Simulation summary

Q: What does r2SCAN with HSE06 band edges give for a fluorine vacancy (VF) in AgMgInF6 (No. 102) (Wyckoff 4c, x = 0.17, y = 0.17, z = 0.5) (remark: further charges may be stable)?
A: The zero-phonon line for hole capture in charge state -1 is 2.27 eV, the relaxation energy for hole capture in charge state -1 is 1.06 eV, the classical barrier for nonradiative hole capture in charge state -1 is 0.35 eV and the PL peak position for radiative hole capture by the -1 charge state is 1.21 eV.

Task: estimate the DFT (r2SCAN) result for Th2C2Se (C2/c).
Answer: closest C–C contact distance 1.41 angstrom, shortest Th–C distance 2.31 angstrom and shortest Th–Se distance 3.10 angstrom